Task: estimate the r²SCAN+rVV10 result for GdHCl2 (P63/mmc).
Answer: interlayer slip barrier per unit area 1.14 meV Å⁻² and barrier height for layer gliding (at the higher-barrier gap where there are two) 1.14 meV Å⁻²

Q: What does r²SCAN+U give for TaNiLaSrO6 (F-43m)?
A: The AFM ordering temperature (T_N) is 34 K, the magnetic transition temperature from mean-field theory (MFT) is 47 K, the Weiss constant θ is -49 K, the total magnon bandwidth W_mag is 12 meV and the maximum magnon propagation speed is 8.6 km s⁻¹.

Task: estimate the r²SCAN+rVV10 result for Ir (111) on KNdTe2 (10-14), coincidence cell 2.
Answer: shortest film–substrate distance 2.69 Å and interfacial dipole energy 1.92 eV

Q: What does r²SCAN give for Y4CSe3 (Cmmm)?
A: The stiffness matrix element C11 is 156 GPa, the stiffness matrix element C12 is 43.7 GPa, the stiffness matrix element C13 is 70.4 GPa, the stiffness matrix element C22 is 182 GPa, the stiffness matrix element C23 is 28.0 GPa and the stiffness matrix element C33 is 173 GPa.

Task: estimate the r²SCAN result for SnZnLi2 (Fm-3m).
Answer: shortest Li–Sn bond length 2.79 Å and shortest Li–Zn bond length 2.79 Å

Q: What does GGA-PBEsol give for MgPb4SeTe4 (I4/mmm) (in the Pb4CdSeTe4 lattice)?
A: The strong optical absorption onset E_onset at 10 μm⁻¹ is 1.233 eV, the reflectance at 589 nm is 63.41 %, the 589 nm refractive index is 5.308, the optical extinction coefficient at a wavelength of 589 nm is 4.271, the 193 nm refractive index is 1.448 and the optical extinction coefficient at a wavelength of 193 nm is 1.781.

Task: estimate the r²SCAN+rVV10 result for RhRb2S2 (Immm).
Answer: energy above the convex hull 19 meV atom⁻¹, E_coh 3.69 eV/atom and crystallographic density D_x 4.36 g/cc

Q: What does PBEsol+SOC give for CuNiO2 (Pmmm)?
A: The density of states within about 0.4 eV of the Fermi energy is 0.460 states/eV per atom, the highest spin moment of any atom is 1.281 μ_B and the max. abs. orbital moment on a single atom is 0.123 μ_B.

Q: What does HSE give for LaIrP2 (R-3m)?
A: The theoretical band gap in the presence of spin-orbit coupling is 0.00 eV.

Task: estimate the r²SCAN result for PdP3O9 (P-1).
Answer: ΔE_f -1.89 eV/atom

Q: What does r²SCAN+U give for MnBaRbO4 (Pnma) (remark: the magnetic order is undecided)?
A: The magnetic moment per atom is 0.29 Bohr magnetons per atom.

Q: What does HSEsol give for CuPb4Se4I (P3m1)?
A: The magnetic moment per atom is 0.00 Bohr magnetons per atom.

Task: estimate the HSE result for ErAgTe2 (P3m1).
Answer: ΔE_f -1.09 eV/atom

Task: estimate the r²SCAN result for a (001) slab of tetragonal tantalum (P42/mnm) (outermost layer 4 Ta, subsurface 11 Ta).
Answer: workfunction 3.72 eV
Experiment gives Ta (Im-3m) a work function of 4.15 eV (single crystal, (001) face).

Q: What does HSE give for a silver–chlorine defect pair (Ag_Zn–Cl_O) in ZnO (zinc oxide)?
A: The total magnetic moment in charge state +1 is 1 μ_B and the total magnetic moment in charge state 0 is 0 μ_B.

Q: What does r²SCAN give for Zn4AuIr2 (Cmmm)?
A: The stiffness matrix element C44 is 30.8 GPa, the stiffness matrix element C55 is 75.6 GPa and the stiffness matrix element C66 is 88.6 GPa.

Task: estimate the r²SCAN+rVV10 result for CuCrP2S6 (CCPS) (P21/c).
Answer: energy above the convex hull 0.0 meV atom⁻¹, E_coh 3.85 eV/atom and crystallographic density D_x 3.12 g/cc

Q: What does r²SCAN+rVV10 give for Be3Sb2P4 (P2221)?
A: The cell volume per atom is 19.6 A^3/atom.

Task: estimate the r²SCAN result for Mg2CaTeO6 (R3).
Answer: 5s orbital population per Te atom (occupied states) 0.7, occupied Te 5s band center relative to the valence band maximum -8.70 eV, 5p orbital population per Te atom (occupied states) 1.2, occupied Te 5p band center relative to the valence band maximum -4.75 eV, 2p orbital population per O atom (occupied states) 5.2 and occupied O 2p band center relative to the valence band maximum -1.84 eV

Q: What does r²SCAN give for ZnZr2Sc2 (I4/mmm)?
A: The bulk modulus K is 78 GPa.

Q: What does HSE give for Mg on Ga's site next to a vacancy of Ga in zinc-blende GaAs (F-43m) (remark: Mg_Ga–v_Ga can rearrange into a lower defect)?
A: The (-2/-3) thermodynamic transition level above the valence band edge is 0.86 eV, the (-2/-3) thermodynamic transition level below the conduction band edge is 0.49 eV, the (-3/-4) thermodynamic transition level above the valence band edge is 1.20 eV and the (-3/-4) thermodynamic transition level below the conduction band edge is 0.14 eV.

Task: estimate the r²SCAN+rVV10 result for CoAl (100) on CaS (100) (remark: this method failed a lab check: work of separation).
Answer: separation work 2.04 J/m²

Task: estimate the r²SCAN result for RuLa2Ra4SbO12 (R-3m).
Answer: absolute value of the nuclear quadrupole coupling constant of ruthenium 1.77 MHz, maximum ruthenium nuclear quadrupole resonance (NQR) frequency 0.517 MHz, EFG V_zz (Sb) -0.161 ×10²¹ V/m², η of the EFG at Sb 0.19, absolute value of the nuclear quadrupole coupling constant of antimony 2.12 MHz and maximum antimony nuclear quadrupole resonance (NQR) frequency 0.631 MHz

Q: What does DD-RSH-CAM give for interstitial oxygen in Ba3Nb2O18P4 (P-1)?
A: The (0/-2) thermodynamic transition level above the valence band edge is 4.78 eV and the (0/-2) thermodynamic transition level below the conduction band edge is 2.42 eV.